{"formula": "Y6IrCu5", "sg": "Cmmm", "xc": "DFT (r2SCAN)", "E_above_hull [meV per atom]": 21, "cohesive energy E_c [eV atom⁻¹]": 4.63, "electronic density of states at the Fermi level N(E_F) [per eV per atom]": 0.64, "bare linear specific-heat coefficient γ_b [mJ/(mol K²)]": 18.1, "calculated density [g/cm³]": 7.00, "DFT+SOC formation energy [eV atom⁻¹]": -0.349}
{"formula": "hexagonal GdCoSnH2", "sg": "P6_3/mmc", "xc": "DFT (r2SCAN)", "E_above_hull [meV per atom]": 72, "cohesive energy E_c [eV atom⁻¹]": 3.76, "electronic density of states at the Fermi level N(E_F) [per eV per atom]": 0.41, "bare linear specific-heat coefficient γ_b [mJ/(mol K²)]": 4.90, "calculated density [g/cm³]": 8.32, "DFT+SOC formation energy [eV atom⁻¹]": -0.425}
{"formula": "hexagonal YNi2Ga3", "sg": "P6/mmm", "xc": "DFT (r2SCAN)", "E_above_hull [meV per atom]": 8, "cohesive energy E_c [eV atom⁻¹]": 4.26, "electronic density of states at the Fermi level N(E_F) [per eV per atom]": 0.38, "bare linear specific-heat coefficient γ_b [mJ/(mol K²)]": 5.34, "calculated density [g/cm³]": 7.44}
{"formula": "rhombohedral ZrW2Mn9", "sg": "R-3m", "xc": "DFT (r2SCAN)", "E_above_hull [meV per atom]": 158, "cohesive energy E_c [eV atom⁻¹]": 4.11, "electronic density of states at the Fermi level N(E_F) [per eV per atom]": 0.92, "bare linear specific-heat coefficient γ_b [mJ/(mol K²)]": 25.9, "calculated density [g/cm³]": 9.48, "DFT+SOC formation energy [eV atom⁻¹]": 0.117}
{"formula": "PtAuZn2", "sg": "Cmmm", "xc": "DFT (r2SCAN)", "E_above_hull [meV per atom]": 24, "cohesive energy E_c [eV atom⁻¹]": 3.42, "electronic density of states at the Fermi level N(E_F) [per eV per atom]": 0.26, "bare linear specific-heat coefficient γ_b [mJ/(mol K²)]": 2.44, "calculated density [g/cm³]": 14.63, "DFT+SOC formation energy [eV atom⁻¹]": -0.399}
{"formula": "monoclinic RbMnNpS4", "sg": "P2_1/m", "xc": "r2SCAN+rVV10", "E_above_hull [meV per atom]": 84, "cohesive energy E_c [eV atom⁻¹]": 4.49, "electronic density of states at the Fermi level N(E_F) [per eV per atom]": 0.13, "bare linear specific-heat coefficient γ_b [mJ/(mol K²)]": 2.17, "calculated density [g/cm³]": 4.86, "DFT+SOC formation energy [eV atom⁻¹]": -1.402}
{"formula": "hexagonal BaPt3AuGa", "sg": "P-6m2", "xc": "DFT (r2SCAN)", "E_above_hull [meV per atom]": 26, "cohesive energy E_c [eV atom⁻¹]": 4.94, "electronic density of states at the Fermi level N(E_F) [per eV per atom]": 0.31, "bare linear specific-heat coefficient γ_b [mJ/(mol K²)]": 4.44, "calculated density [g/cm³]": 13.73, "DFT+SOC formation energy [eV atom⁻¹]": -0.695}
{"formula": "Y3Ni4Ga2", "sg": "C2/m", "xc": "DFT (r2SCAN)", "E_above_hull [meV per atom]": 9, "cohesive energy E_c [eV atom⁻¹]": 4.63, "electronic density of states at the Fermi level N(E_F) [per eV per atom]": 0.59, "bare linear specific-heat coefficient γ_b [mJ/(mol K²)]": 12.42, "calculated density [g/cm³]": 6.70}
{"formula": "K3Hg2", "sg": "Immm", "xc": "DFT (r2SCAN)", "E_above_hull [meV per atom]": 20, "cohesive energy E_c [eV atom⁻¹]": 0.89, "electronic density of states at the Fermi level N(E_F) [per eV per atom]": 0.62, "bare linear specific-heat coefficient γ_b [mJ/(mol K²)]": 7.30, "calculated density [g/cm³]": 4.11, "DFT+SOC formation energy [eV atom⁻¹]": -0.211}
{"formula": "Nb4PTe4", "sg": "Pbam", "xc": "r2SCAN+rVV10", "E_above_hull [meV per atom]": 0.0, "cohesive energy E_c [eV atom⁻¹]": 5.24, "electronic density of states at the Fermi level N(E_F) [per eV per atom]": 0.30, "bare linear specific-heat coefficient γ_b [mJ/(mol K²)]": 6.39, "calculated density [g/cm³]": 6.46, "DFT+SOC formation energy [eV atom⁻¹]": -0.717}
{"formula": "Sr3Pt4Sb4", "sg": "Immm", "xc": "r2SCAN+rVV10", "E_above_hull [meV per atom]": 34, "cohesive energy E_c [eV atom⁻¹]": 4.70, "electronic density of states at the Fermi level N(E_F) [per eV per atom]": 0.46, "bare linear specific-heat coefficient γ_b [mJ/(mol K²)]": 11.9, "calculated density [g/cm³]": 9.21, "DFT+SOC formation energy [eV atom⁻¹]": -0.897}
{"formula": "monoclinic TbNi2B2", "sg": "C2/c", "xc": "DFT (r2SCAN)", "E_above_hull [meV per atom]": 0.0, "electronic density of states at the Fermi level N(E_F) [per eV per atom]": 0.44, "bare linear specific-heat coefficient γ_b [mJ/(mol K²)]": 5.15, "calculated density [g/cm³]": 8.22}
{"formula": "orthorhombic Ba2Cu3Ge5", "sg": "Ibam", "xc": "DFT (r2SCAN)", "E_above_hull [meV per atom]": 51, "cohesive energy E_c [eV atom⁻¹]": 3.86, "electronic density of states at the Fermi level N(E_F) [per eV per atom]": 0.31, "bare linear specific-heat coefficient γ_b [mJ/(mol K²)]": 7.4, "calculated density [g/cm³]": 6.73}
{"formula": "tetragonal Zr3NbZn2", "sg": "P4/mmm", "xc": "DFT (r2SCAN)", "E_above_hull [meV per atom]": 44, "cohesive energy E_c [eV atom⁻¹]": 4.58, "electronic density of states at the Fermi level N(E_F) [per eV per atom]": 0.88, "bare linear specific-heat coefficient γ_b [mJ/(mol K²)]": 12.48, "calculated density [g/cm³]": 7.20}
{"formula": "hexagonal Pr2Mn3Cu9P7", "sg": "P-6", "xc": "DFT (r2SCAN)", "E_above_hull [meV per atom]": 0.0, "electronic density of states at the Fermi level N(E_F) [per eV per atom]": 0.09, "bare linear specific-heat coefficient γ_b [mJ/(mol K²)]": 4.4, "calculated density [g/cm³]": 6.68, "net moment of the non-4f electrons [μB per formula unit]": 4.8}
{"formula": "orthorhombic VPd3Au2", "sg": "Cmmm", "xc": "DFT (r2SCAN)", "E_above_hull [meV per atom]": 0.0, "cohesive energy E_c [eV atom⁻¹]": 4.18, "electronic density of states at the Fermi level N(E_F) [per eV per atom]": 0.53, "bare linear specific-heat coefficient γ_b [mJ/(mol K²)]": 7.50, "calculated density [g/cm³]": 13.56, "DFT+SOC formation energy [eV atom⁻¹]": -0.221}
{"formula": "tetragonal Y3AuZn2", "sg": "P4/mmm", "xc": "DFT (r2SCAN)", "E_above_hull [meV per atom]": 11, "cohesive energy E_c [eV atom⁻¹]": 3.69, "electronic density of states at the Fermi level N(E_F) [per eV per atom]": 0.71, "bare linear specific-heat coefficient γ_b [mJ/(mol K²)]": 10.02, "calculated density [g/cm³]": 7.23, "DFT+SOC formation energy [eV atom⁻¹]": -0.580}
{"formula": "Cm2AsSe", "sg": "R-3m", "xc": "r2SCAN+rVV10", "E_above_hull [meV per atom]": 0.0, "cohesive energy E_c [eV atom⁻¹]": 5.34, "electronic density of states at the Fermi level N(E_F) [per eV per atom]": 0.41, "bare linear specific-heat coefficient γ_b [×10⁻⁴ k_B/K per atom]": 1.17, "calculated density [g/cm³]": 10.59, "net magnetisation [μB per formula unit]": 0.00}
{"formula": "tetragonal TiFeCoZn", "sg": "P-4m2", "xc": "DFT (r2SCAN)", "E_above_hull [meV per atom]": 181, "cohesive energy E_c [eV atom⁻¹]": 3.98, "electronic density of states at the Fermi level N(E_F) [per eV per atom]": 0.62, "bare linear specific-heat coefficient γ_b [mJ/(mol K²)]": 5.88, "calculated density [g/cm³]": 7.48}
{"formula": "orthorhombic Ba2Zn5Ge", "sg": "Cmcm", "xc": "DFT (r2SCAN)", "E_above_hull [meV per atom]": 106, "cohesive energy E_c [eV atom⁻¹]": 2.20, "electronic density of states at the Fermi level N(E_F) [per eV per atom]": 0.57, "bare linear specific-heat coefficient γ_b [mJ/(mol K²)]": 10.80, "calculated density [g/cm³]": 5.94}
{"formula": "Ni3Pt4Zn", "sg": "I4/mmm", "xc": "DFT (r2SCAN)", "E_above_hull [meV per atom]": 8, "cohesive energy E_c [eV atom⁻¹]": 5.02, "electronic density of states at the Fermi level N(E_F) [per eV per atom]": 0.75, "bare linear specific-heat coefficient γ_b [mJ/(mol K²)]": 14.08, "calculated density [g/cm³]": 15.85, "DFT+SOC formation energy [eV atom⁻¹]": -0.234}
{"formula": "tetragonal V5Si2As", "sg": "I4/mcm", "xc": "DFT (r2SCAN)", "E_above_hull [meV per atom]": 45, "cohesive energy E_c [eV atom⁻¹]": 5.01, "electronic density of states at the Fermi level N(E_F) [per eV per atom]": 0.73, "bare linear specific-heat coefficient γ_b [mJ/(mol K²)]": 13.76, "calculated density [g/cm³]": 6.07}
{"formula": "trigonal Tl3CdNp2O9", "sg": "P-3m1", "xc": "r2SCAN+U", "E_above_hull [meV per atom]": 99, "electronic density of states at the Fermi level N(E_F) [per eV per atom]": 0.35, "bare linear specific-heat coefficient γ_b [mJ/(mol K²)]": 12.4, "calculated density [g/cm³]": 9.52, "DOS at the Fermi level (SOC included) [per eV per atom]": 0.40}
{"formula": "monoclinic BaAu2Ga3", "sg": "C2/m", "xc": "DFT (r2SCAN)", "E_above_hull [meV per atom]": 61, "cohesive energy E_c [eV atom⁻¹]": 3.40, "electronic density of states at the Fermi level N(E_F) [per eV per atom]": 0.43, "bare linear specific-heat coefficient γ_b [mJ/(mol K²)]": 6.06, "calculated density [g/cm³]": 9.02, "DFT+SOC formation energy [eV atom⁻¹]": -0.513}